r2SCAN+rVV10 gives 1T-ZrSe₂(0001) (top layer Se, then Zr) a Se surface-atom displacement along the outward normal, referenced to the slab center of 0.01 Å.
r2SCAN predicts that Al₃Dy₂Si₂(001) (C2/m) (top layer half a plane of Al, then Al and Dy) has an Al surface-atom displacement along the outward normal, referenced to the slab center of -0.06 Å.
r2SCAN gives CeSr₂O₄(010) (Pbam) (top layer O, then Sr) an O surface-atom displacement along the outward normal, referenced to the slab center of -0.16 Å.
r2SCAN gives Zr₂Sc₆O(001) (C2/m) (top layer half a plane of O, then 2 Sc) an O surface-atom displacement along the outward normal, referenced to the slab center of -0.30 Å.
r2SCAN predicts that D019 SnNi₃(101̄0) (top layer NiSn, then 2 Ni) has a Ni surface-atom displacement along the outward normal, referenced to the slab center of -0.20 Å and a Sn surface-atom displacement along the outward normal, referenced to the slab center of 0.04 Å.
r2SCAN predicts that the (001) surface of ScPd5S (P4/mmm) (ending in half a plane of S over 2 Pd) has a S surface-atom displacement along the outward normal, referenced to the slab center of -0.32 Å.
r2SCAN gives Ru₂LaSi₂(101) (I4/mmm) (top layer half a plane of La, then Ru) a La surface-atom displacement along the outward normal, referenced to the slab center of -0.27 Å.
r2SCAN predicts that the (110) surface of Dy3InN (Pm-3m) (ending in half a plane of Dy over DyInN) has a Dy surface-atom displacement along the outward normal, referenced to the slab center of -0.26 Å.